First-principles data

HSE06 gives Ta4IrCd3 (Pmmm) a volume of 18 Å³ per atom.
r²SCAN gives NbMo₃Co₄Si₄ (niobium molybdenum cobalt silicide) (Cm) a formation energy of -0.5 eV per atom.
r2SCAN+rVV10 predicts that SiSe₂(100) on top of Ag₂SO₄(001) has a work of separation of 0.44 J/m², a shortest distance across of 2.61 Å and an interface dipole of -0.77 eV.
r²SCAN gives ordered K₀.₅Li₀.₅RuO₄ (C2/m) a field gradient Vzz (K) of -2.68 ×10²¹ V/m², a field gradient's asymmetry (K) of 0.07, a quadrupole coupling size (K) of 3.90 MHz, a highest NQR line (K) of 1.95 MHz, a field gradient Vzz (Li) of -0.05 ×10²¹ V/m² and a field gradient's asymmetry (Li) of 0.85.
r²SCAN gives Pt₅Ge (platinum germanide) (C2/m) an interband ε2 (3 eV) of 14 and an interband ε2 (5 eV) of 7.7.
r2SCAN+rVV10 shifted to the HSE06 gap gives Cs4Bi2CuCl12 (C2/m) a theoretical onset above band gap of 0.03 eV, an onset of direct absorption at 10 per μm of 2.02 eV, a direct absorption at 589 nm of 13 per μm and an efficiency of an ideal solar cell 0.5 μm thick by direct absorption of 23.2 %.
AM05 predicts that HgBe₃S₃Se (R3m) (+2% axial strain along [112̄0] at fixed cross-section) has a theoretical smallest direct gap of 1.307 eV.
r²SCAN predicts that WFe₂Zn intermetallic (Fm3̄m) has a mean Bader basin volume (W) of 16.4 Å³, a mean Bader basin volume (Fe) of 11.8 Å³ and a mean Bader basin volume (Zn) of 11.7 Å³.
r2SCAN+U gives Cs₃U₂SCl₁₀ (I4/mmm) a mean Bader basin volume (Cs) of 39.3 Å³, a mean Bader basin volume (U) of 18.3 Å³, a mean Bader basin volume (S) of 36.7 Å³ and a mean Bader basin volume (Cl) of 34.4 Å³.
r²SCAN gives Zr₂Pd₃Ag intermetallic (P4mm) a shear modulus of 57.5 GPa, a Young's modulus of 153 GPa, a Poisson ratio of 0.33, a density of 9.60 g/cm³, a hydrostatic bulk modulus of 152 GPa and a universal anisotropy index of 0.81.
r2SCAN+U shifted to the HSE06 gap predicts that FrNiFeF6 (Imma) has a refractive index at 589 nm (along a) of 1.60, a refractive index at 589 nm (along b) of 1.57 and a refractive index at 589 nm (along c) of 1.61.
r²SCAN gives Ca₂Ag₅Al₅ intermetallic (Pmmm) an elastic constant (C11) of 178 GPa, an elastic constant (C12) of 43.9 GPa, an elastic constant (C13) of 50.9 GPa, an elastic constant (C22) of 142 GPa, an elastic constant (C23) of 45.2 GPa and an elastic constant (C33) of 131 GPa.
r²SCAN gives TaNiGe (P4/nmm) a volume of 14 Å³ per atom.
r²SCAN predicts that BaMg₂Ir intermetallic (Cmcm) has a nearest neighbours (Mg–Ir) of 2.72 Å and a nearest neighbours (Ba–Ir) of 3.21 Å.
r2SCAN+rVV10 gives C₁₈H₁₄Br₄N₂O₆ (P1̄) an electrons per atom (filled shells, C 2p) of 2.5, a band centre from the valence band top (filled shells, C 2p) of -5.21 eV, an electrons per atom (filled shells, H 1s) of 0.6, a band centre from the valence band top (filled shells, H 1s) of -6.53 eV, an electrons per atom (filled shells, O 2p) of 4.8 and a band centre from the valence band top (filled shells, O 2p) of -3.10 eV.
r²SCAN gives SrEuTl2 (P4/mmm) a field gradient Vzz (Sr) of -1.29 ×10²¹ V/m², a field gradient's asymmetry (Sr) of 0.04, a quadrupole coupling size (Sr) of 9.51 MHz, a highest NQR line (Sr) of 1.58 MHz, a field gradient Vzz (Eu) of 2.41 ×10²¹ V/m² and a field gradient's asymmetry (Eu) of 0.12.